Computed values

Co5Pd [C2/m] by DFT (r2SCAN) → number of electrons in occupied 3d states per Co atom 7.7, mean energy of the filled cobalt 3d states measured from the Fermi level -2.84 eV, number of electrons in occupied 4d states per Pd atom 9.3, mean energy of the filled palladium 4d states measured from the Fermi level -3.80 eV
BeSe [P4/nmm], -1% uniaxial strain along [100] by HSE06+D3 → theoretical band-gap energy 3.54 eV; vs measured: unstrained BeSe (adamantine, F-43m): band gap 4.3 eV (300 K)
Nb₂MoSe₆ [C2/m, No. 12] by r2SCAN+rVV10 → ρλ figure of merit along the worst transport axis 121 ×10⁻¹⁶ Ω m²
PbO2 [C2/m] by r2SCAN shifted to the HSE06 gap → theoretical absorption onset relative to the band gap 0.39 eV, lowest photon energy with direct absorption coefficient α_dir ≥ 10 μm⁻¹ 2.39 eV, 589 nm absorption coefficient due to k-conserving transitions 8.0 per μm, theoretical maximum power conversion efficiency of a 0.5 μm thick solar cell from direct absorption 18.6 %
Nb₂WMo₄ [Fmm2, No. 42] by PET-OMat-S (machine-learned potential) → cell volume per atom 16.5 Å^3/atom
Cu₂HgGeS₄(001) deposited on NdOBr(001) by r2SCAN+rVV10 → interface separation energy 0.37 J m-2, smallest cross-interface atomic separation 2.95 Å, interface dipole Δ 0.14 eV
SrV₂O₆ [Pnma, No. 62], O 1s, reference: IrO2, in space group 136 by DFT (r2SCAN) → binding energy relative to the valence band maximum 527.70 eV, BE shift -2.30 eV, initial-state contribution to the binding energy shift -3.44 eV, final-state part of the XPS binding energy shift 1.13 eV
C12H18ClIrO [P-1], 193Ir Mössbauer spectrum by r2SCAN+rVV10 → Ir Mössbauer shift δ (w.r.t. Ir metal) -0.27 mm/s
KNiSnS₃ [P2₁/m, No. 11] by DFT (r2SCAN) → DOS at the Fermi level (SOC included) 0.14 per eV per atom
C₂₈H₄₀O₂ [P1̄, No. 2] by r2SCAN+rVV10 → average electron effective mass 13.00 m₀
BaAsSe₃ [P2₁/c, No. 14], hydrogen interstitial defect (Hᵢ) by r2SCAN+rVV10 with HSE06 band edges → trap level Et − Ev (+/-) 1.37 eV, trap depth Ec − Et (+/-) 1.04 eV
Nb2Ir2InSb [I-42d], holes by HSE06 + spin-orbit coupling → Seebeck coefficient α for a doping density of 1e+18/cm³ at 300 K 456 uV/K, Seebeck coefficient α for a doping density of 1e+19/cm³ at 300 K 262 uV/K, Seebeck coefficient α for a doping density of 1e+20/cm³ at 300 K 99 uV/K, Seebeck coefficient α for a doping density of 1e+21/cm³ at 300 K 54 uV/K
ScKSe₂ [R3m, No. 160] by RPA@r2SCAN → heat of formation -1.72 eV atom⁻¹
SrSO4 [Pnma] by hybrid DFT (HSE06) → theoretical band-gap energy 7.75 eV
Ca₅Sn₄ [C2/m, No. 12] by DFT (r2SCAN) → DOS at the Fermi level 0.34 per eV per atom
Sc₆CrRu₅ [Cmmm, No. 65] by DFT (r2SCAN) → free-carrier plasma frequency 4.44 eV, root mean square (RMS) electron velocity on the Fermi surface 4.85 ×10⁵ m/s, ρ0 × λ 13.1 ×10⁻¹⁶ Ω m², plasma frequency along the direction where it is lowest 4.33 eV, maximum plasma energy ħω_p 4.64 eV, ρ0λ along the best axis 12.2 ×10⁻¹⁶ Ω m²
SrTeF₆ [C2/m, No. 12] by hybrid DFT (HSE06) → a-axis lattice constant 11.01 Å, cell parameter along the b axis 6.361 Å, unit-cell edge length c 6.353 Å, D_calc 3.010 g/cc, mean nearest-neighbour (NN) spacing 2.115 Å, conventional unit-cell parameter β 125.3 degrees
Ba₂ZnSn₃ [Pmm2, No. 25] by DFT (r2SCAN) → imaginary dielectric function ε2 (interband only) at 3 eV 12, imaginary dielectric function ε2 (interband only) at 5 eV 6.4
CuPdAu₇ [P3̄1m, No. 162] by DFT-LDA (remark: doubtful: it includes the strain energy of another functional's geometry) → heat of formation 0.02 eV atom⁻¹
Ag2CuIn4 [C2/m], (001) surface, 10.8 Å film by HSE12s (remark: doubtful) → density of states within about 0.2 eV of the Fermi energy 0.365 states/eV per atom
CuSbTe [C2/m, No. 12] by r2SCAN+rVV10 → layer thickness between outermost atomic planes 3.56 Å, interlayer d-spacing of the bulk 5.65 Å, closest atomic contact between neighboring layers 3.89 Å
La₂Te(110) surface [I4/mmm, No. 139] by DFT (PBEsol) → surface energy 0.84 J m-2
La₄PtO₈ [Cmmm, No. 65], on the lattice of La4NiO8 by r2SCAN+rVV10 → harmonic mean of the directional hole effective masses 4.624 m₀
Ta₃S₄ [P6₃/m, No. 176] by DFT (r2SCAN) → Ta 5d contribution to N(EF) in states per eV per Ta atom 0.80, S 3p contribution to N(EF) in states per eV per S atom 0.14
zinc-blende SiGe, boron-on-germanium substitution next to a boron-on-germanium substitution (B_Ge–B_Ge), an ordered alloy by hybrid DFT (HSE06) → Eb for B_Ge[-] + B_Ge[-] -> (B_Ge–B_Ge)[2-] (> 0 is attractive) -0.45 eV
YScGa₃ [Cmcm, No. 63] by DFT (r2SCAN) → cell volume per atom 20.6 Å^3/atom
LiAgUCl₆ [P3̄1c, No. 163] by r2SCAN+U → magnetic moment per atom 0.22 Bohr magnetons per atom
Ca₃Ni₄Si₄ [Immm, No. 71] by DFT (r2SCAN) → reflectivity for light of wavelength 450 nm 51 %, reflectivity for light of wavelength 550 nm 55 %, reflectivity for light of wavelength 633 nm 58 %, reflectivity for light of wavelength 650 nm 59 %
Cs2BaHgSb2 [Pmc21], 121Sb Mössbauer spectrum by r2SCAN+rVV10 → site-averaged isomer shift δIS (rel. to InSb) 0.47 mm/s
TiVCr₂N₄ [Pmmm, No. 47], at 6 GPa by DFT (PBEsol) → magnetic moment per atom 0.50 Bohr magnetons per atom
TiNb6Ga [Amm2] by hybrid DFT (HSE06) → density of states within about 0.2 eV of the Fermi energy 0.808 states/eV per atom
Pb₂O₃ [R3̄, No. 148] by r2SCAN+rVV10 → nearest-neighbour bond length d(Pb–O) 2.17 Å